First-principles data

crystal & symmetry & theory & result \\
\hline
copper tantalum telluride & P$\bar{4}$3m, No. 215 & PET-OMAD-S (machine-learned potential) & unit cell volume 202.0 Å³; number of atoms in the cell 8; volume per atom 25.25 Å³ \\
Cu$_{2}$CdGeTe$_{3}$Se & Cm, No. 8 & HSE06+D3 & unit cell volume (16 atoms) 416.3 Å³ \\
TiTaAlC & P-3m1 & PBE & unit cell volume 113.9 Å³; number of formula units Z 2 \\
BaMg7O8 & P-6m2 & rigid-ion Morse (force field) & unit cell volume (Z = 1) 180.2 Å³ \\
LaAgCdAs$_{2}$ & P3m1, No. 156 & PET-OMat-S (machine-learned potential) & unit cell volume 123.6 Å³; number of atoms in the cell 5 \\
NbW3Mo2 & Imma & r2SCAN & unit cell volume (Z = 4) 386.6 Å³ \\
MgZn$_{3}$O$_{4}$ & P$\bar{4}$3m, No. 215 & LDA & unit cell volume 90.17 Å³; number of atoms in the cell 8 \\
diindium pentatelluride(II) & - & rVV10 & unit cell volume (Z = 12) 3007 Å³ \\
Pd$_{3}$Cd$_{4}$ & Immm, No. 71 & PBEsol & unit cell volume 239.2 Å³; number of formula units Z 2 \\
HgReO$_{3}$ & Pm$\bar{3}$m, No. 221 & PBE & unit cell volume (5 atoms) 61.47 Å³ \\
Cd$_{3}$Mg$_{3}$SSe$_{5}$ & Cm, No. 8 & HSE06 & unit cell volume 648.6 Å³; number of atoms in the cell 24; volume per atom 27.03 Å³ \\
AgInS2 & Pmn21 & r2SCAN & unit cell volume 199.5 Å³; number of formula units Z 2; volume per atom 24.93 Å³ \\
Hf$_{2}$ZrN & Cmmm, No. 65 & r2SCAN & unit cell volume 141.2 Å³; number of atoms in the cell 8 \\
LaAlSi$_{2}$ & P$\bar{3}$m1, No. 164 & r2SCAN & unit cell volume 174.0 Å³; number of atoms in the cell 8 \\
YBiAl2O6 & P21/m & r2SCAN & unit cell volume (Z = 2) 210.2 Å³; volume per atom 10.51 Å³ \\
TaW$_{2}$ & I4/mmm, No. 139 & PBE & unit cell volume (Z = 2) 100.5 Å³; volume per atom 16.74 Å³ \\
Ca$_{3}$CrN$_{3}$ & R$\bar{3}$, No. 148 & r2SCAN & unit cell volume (hexagonal axes) 648.5 Å³; number of atoms in the cell 42 \\
YAl2GaN4 & Cmmm & HSE06 & unit cell volume 163.3 Å³; number of formula units Z 2; volume per atom 10.20 Å³ \\
La$_{2}$HfO$_{5}$ & Pnma, No. 62 & r2SCAN & unit cell volume (32 atoms) 524.2 Å³ \\
cubic thallium monobromide & Pm$\bar{3}$m, No. 221 & PET-OMAD-S (machine-learned potential) & unit cell volume 59.94 Å³; number of atoms in the cell 2; volume per atom 29.97 Å³ \\
Sc$_{6}$Se$_{3}$TeO$_{2}$ & C2/m, No. 12 & r²SCAN+D3(BJ) & unit cell volume 425.1 Å³; number of formula units Z 2 \\
InAlAsSb & Pm, No. 6 & PBEsol & unit cell volume (8 atoms) 227.1 Å³; volume per atom 28.39 Å³ \\
anatase hafnium(IV) oxide & - & PBE & unit cell volume (12 atoms) 170.2 Å³ \\
B3 aluminium arsenide & - & r2SCAN & unit cell volume 182.9 Å³; number of atoms in the cell 8 \\